DFT results

manganese(II) arsenate (Mn3(AsO4)2) in No. 14 by r2SCAN+U → cell volume V 340.3 Å³, number of formula units Z 2
RbGd2F7 in No. 113 by PBE → cell volume V 347.6 Å³, number of formula units Z 2
Ti2NiRh5 in No. 55 by r2SCAN → cell volume V 216.8 Å³, number of atoms in the cell 16
Sr6AsP2At3 in C2/c by r2SCAN → cell volume V (Z = 4) 1754 Å³